Calculated properties

Formula; Symmetry; Case; Functional; Remark; Formation energy [eV]
Ag2 Ge1 Mg1 Te4; I-42m, No. 121; neutral Mg antisite on the Ag site (Mg_Ag), 32-atom simulation cell, with respect to the elemental phases; DFT-r2SCAN; -; -1.25
As1 S5 Sc6; C2/m, No. 12; neutral vacancy on the S sublattice (V_S), Wyckoff position 4h (0, 0.17, 0.5), in the S-rich limit; DFT-r2SCAN; -; 4.30
Cd2 S2 Se3 Zn3; Cm, No. 8; neutral vacancy on the Zn sublattice (V_Zn) (next to 3 S and 1 Se), 30-atom simulation cell, with respect to the elemental phases; DFT-r2SCAN; -; 4.06
Fe3 Mn1 Ni4; P2/m, No. 10; neutral vacancy on the Fe sublattice (V_Fe) (next to 3 Fe, 1 Mn and 8 Ni), 32-atom simulation cell, with respect to the elemental phases; DFT-r2SCAN; doubtful: it includes the strain energy of another functional's geometry; 1.78
As1 In2 N1; P1, No. 1; neutral interstitial F atom (F_i), 24-atom simulation cell, with respect to the elemental phases; DFT-r2SCAN; -; -2.68
Sc2I3; C2/m; neutral Sc vacancy (4-fold site), 30-atom cell, Sc-rich; MACE-MPA-0+D3(BJ) (machine-learned potential); -; 1.97
ZrNi3Ge2Si2; Pm; neutral Ge vacancy (6-fold site), 32-atom cell, from the pure elements; DFT-HSE06; doubtful: it includes the strain energy of another functional's geometry; 0.49
ZrPd12Bi3; P4/mmm; neutral Bi vacancy (site 2 of 2), 32-atom cell, from the pure elements; DFT-r2SCAN; -; 1.40
W2MoSe6; P63/mcm; neutral Se vacancy, Se-rich; r2SCAN+rVV10; -; 3.04
In1 Pd2 Sr1; R-3m, No. 166; neutral vacancy on the Pd sublattice (V_Pd), 32-atom simulation cell, with respect to the elemental phases; r2SCAN+D3(BJ); doubtful; 1.06
Cd1 O2 Se2 Sr2 Zn1; P3m1, No. 156; neutral vacancy on the Se sublattice (V_Se), 1b position, (x, y, z) = (1/3, 2/3, 0.81), Se-rich chemical potential; DFT-r2SCAN; -; 2.27
Ba1 Cu1 Ga4 Pt2; R-3m, No. 166; neutral interstitial O atom (O_i), 32-atom simulation cell, with respect to the elemental phases; DFT-PBEsol; -; -3.48
Pd8 Ti1; I4/mmm, No. 139; neutral vacancy on the Pd sublattice (V_Pd) (next to 10 Pd and 2 Ti), 27-atom simulation cell, Pd-rich chemical potentials; DFT-PBEsol; -; 1.64
NbPt6Ga; P4/mmm; neutral Pt-on-Ga antisite, 32-atom cell, from the pure elements; DFT-HSE06; doubtful: it includes the strain energy of another functional's geometry; 2.16
Zr6Ti12O; R-3m; neutral H interstitial, 38-atom cell, from the pure elements; r2SCAN+SOC; doubtful: it includes the strain energy of another functional's geometry; -0.53
RbCuCl3; C2/c; neutral Cu vacancy (site 1 of 2), 40-atom cell, from the pure elements; r2SCAN+D3(BJ); -; 2.57
Ni12 P7 Tm2; P-6, No. 174; neutral vacancy on the Ni sublattice (V_Ni), 3k position, fractional coordinates 0.54, 0.12, 0.5, Ni-rich chemical potentials; DFT-r2SCAN; -; 0.60
Y2RuAu; P4/mmm; neutral Au vacancy, Au-rich; DFT-r2SCAN; -; 1.69
Bi1 Ge1 Te3; P-1, No. 2; neutral vacancy on the Te sublattice (V_Te) (6-fold site), 30-atom simulation cell, with respect to the elemental phases; r2SCAN+rVV10; -; 0.74
Ca2CuO3 (dicalcium cuprate); Immm, No. 71; neutral vacancy on the Cu sublattice (V_Cu), Cu-rich conditions; DFT-r2SCAN; -; 1.76
La3 Pt2 Rh1 Sn3; P31m, No. 157; neutral interstitial Pt (Pt_i), 27-atom simulation cell, with respect to the elemental phases; DFT-HSE06; doubtful: it includes the strain energy of another functional's geometry; 1.53
Pd1 Th2; I4/mcm, No. 140; neutral vacancy on the Th sublattice (V_Th), Th-rich conditions; DFT-r2SCAN; -; 2.56
Zr3GeSi; C2/m; neutral Zr vacancy (next to 2 Ge and 2 Si), 30-atom cell, from the pure elements; DFT-HSE06; doubtful: it includes the strain energy of another functional's geometry; 3.46
Cr4 Ga1 Ni1 S8; F-43m, No. 216; neutral S antisite on the Cr site (S_Cr), 28-atom simulation cell, with respect to the elemental phases; optPBE-vdW; doubtful: it includes the strain energy of another functional's geometry; 3.52